r2SCAN+rVV10 predicts that C8H7CoN3OS2 in P-1 has a hole mass (at 18° from [1−10]) of 28 m_e and a hole mass (at 14° from [110]) of 49 m_e. r2SCAN+U gives FrMnSe2O8 in C2/m a hole mass (along b) of 3.8 m_e.